Computed values

Q: What does r2SCAN+U give for CsPbPuI₆ (P312)?
A: The site moments (Pu) is 4.93 μB.

Task: estimate the r2SCAN result for IrPdGe₂ (Pmc2₁).
Answer: elastic constant (C11) 223 GPa, elastic constant (C12) 123 GPa, elastic constant (C13) 118 GPa, elastic constant (C22) 229 GPa, elastic constant (C23) 109 GPa and elastic constant (C33) 321 GPa